Computed values

CaMgGa in No. 189 by DFT-r2SCAN → ε″ (interband, 3 eV) 9.8, ε″ (interband, 5 eV) 3.1